Q: What does PET-MAD-S 1.6 (machine-learned potential) give for TiNbRh₆Pb₄ (space group Cmmm) (remark: doubtful: it relaxed to a cell whose proportions differ from the given one's by over 8%)?
A: The wavenumber of the lowest-lying optical phonon at the Brillouin zone centre (negative if imaginary) is 22.24 1/cm.